Simulation summary

Task: estimate the DFT (r2SCAN) result for Li3Ag2Cl6 (C2/m).
Answer: magnetisation μ0M 0.053 T and spin polarisation at the Fermi level -99 %

Task: estimate the r²SCAN+rVV10 result for Tl2CeAcS4 (P2/m).
Answer: magnetisation μ0M 0.049 T

Task: estimate the DFT (r2SCAN) result for Ce5Ru3Al2 (R3).
Answer: magnetisation μ0M 0.23 T and spin polarisation at the Fermi level 45 %

Task: estimate the DFT (r2SCAN) result for ScAgGa (P63/mmc).
Answer: magnetisation μ0M 0.031 T and spin polarisation at the Fermi level 30 %

Q: What does DFT (r2SCAN) give for CrPd4PtP (P4/mmm)?
A: The magnetisation μ0M is 0.40 T and the spin polarisation at the Fermi level is 63 %.

Task: estimate the r²SCAN+U result for CaYCr2O8 (F222).
Answer: magnetisation μ0M 0.073 T

Q: What does DFT (r2SCAN) give for Ag3ZrCl2F6 (C2/m)?
A: The magnetisation μ0M is 0.055 T and the spin polarisation at the Fermi level is -82 %.

Task: estimate the DFT (r2SCAN) result for Na3Pu3SnS8 (R-3m).
Answer: magnetisation μ0M 0.47 T and spin polarisation at the Fermi level 83 %

Task: estimate the r²SCAN+rVV10 result for Y8AuAs3Te4 (R-3m).
Answer: magnetisation μ0M 0.022 T and spin polarisation at the Fermi level -50 %

Task: estimate the DFT (r2SCAN) result for Ti2CrCo (Fm-3m).
Answer: magnetisation μ0M 0.50 T and spin polarisation at the Fermi level -32 %

Task: estimate the DFT (r2SCAN) result for Y6Ag2Ge (P-62m).
Answer: magnetisation μ0M 0.17 T and spin polarisation at the Fermi level 7 %

Q: What does DFT (r2SCAN) give for NbFe4Zn (F-43m)?
A: The magnetisation μ0M is 1.08 T and the spin polarisation at the Fermi level is 32 %.

Task: estimate the DFT (r2SCAN) result for CrPdAs (Pnma).
Answer: magnetisation μ0M 0.79 T and spin polarisation at the Fermi level 3 %

Q: What does DFT (r2SCAN) give for Ba11Sr3 (Immm)?
A: The magnetisation μ0M is 0.032 T and the spin polarisation at the Fermi level is -9 %.

Task: estimate the DFT (r2SCAN) result for BaYNb6Cl18 (R3).
Answer: magnetisation μ0M 0.018 T

Task: estimate the r²SCAN+rVV10 result for NaTl2PuI6 (R3).
Answer: magnetisation μ0M 0.14 T

Q: What does DFT (r2SCAN) give for FeIr4ZnGa2 (P4/mmm)?
A: The magnetisation μ0M is 0.47 T and the spin polarisation at the Fermi level is 31 %.

Q: What does DFT (r2SCAN) give for FeRuIrSi (F-43m)?
A: The magnetisation μ0M is 1.03 T and the spin polarisation at the Fermi level is -70 %.

Task: estimate the r²SCAN+U result for CuMgSi4O10 (P4/ncc).
Answer: magnetisation μ0M 0.062 T

Task: estimate the DFT (r2SCAN) result for FeNi3Rh (P1).
Answer: magnetisation μ0M 1.23 T and spin polarisation at the Fermi level -61 %

When Co2VSn (Fm-3m) is measured, the saturation moment per atom is 0.302 μB (L2_1 Heusler).
Q: What does DFT (r2SCAN) give for Co2VSn (Fm-3m)?
A: The magnetisation μ0M is 0.66 T and the spin polarisation at the Fermi level is 100 %.

Q: What does r²SCAN+U+rVV10 give for Rb3Cr2SnBr9 (P-3m1)?
A: The magnetisation μ0M is 0.20 T and the spin polarisation at the Fermi level is 100 %.

Task: estimate the DFT (r2SCAN) result for MgCo6GaC2 (Fm-3m).
Answer: magnetisation μ0M 0.62 T and spin polarisation at the Fermi level 11 %

Task: estimate the r²SCAN+U result for MnFe3Sn2(PO4)6 (R3).
Answer: magnetisation μ0M 0.026 T